BEEF-vdW gives La2Ru4SiGe3N2 (Amm2) (remark: doubtful: the cell and its end members may not have kept one structure) an energy relative to the composition-weighted average of LaRu2Si2N and LaRu2Ge2N in their I4/mmm forms of 1.374 meV atom⁻¹.